{"formula": "RbAg2Hg2F7", "sg": "Immm", "xc": "r2SCAN", "E above hull [meV atom⁻¹]": 55, "cohesive energy (E_coh) [eV/atom]": 2.77, "calculated density [g/cm^3]": 6.64, "formation energy per atom including spin-orbit coupling [eV/atom]": -1.629}
{"formula": "monoclinic Sn2CaRb2S4", "sg": "#12", "xc": "r2SCAN+rVV10", "E above hull [meV atom⁻¹]": 33, "cohesive energy (E_coh) [eV/atom]": 3.84, "calculated density [g/cm^3]": 3.72, "formation energy per atom including spin-orbit coupling [eV/atom]": -1.267}
{"formula": "PbIn2I2Br2", "sg": "C2/m", "xc": "r2SCAN+rVV10", "E above hull [meV atom⁻¹]": 48, "cohesive energy (E_coh) [eV/atom]": 2.74, "calculated density [g/cm^3]": 5.41, "formation energy per atom including spin-orbit coupling [eV/atom]": -0.658}
{"formula": "monoclinic Mg3H5F", "sg": "#10", "xc": "r2SCAN", "E above hull [meV atom⁻¹]": 11, "cohesive energy (E_coh) [eV/atom]": 2.81, "calculated density [g/cm^3]": 1.75}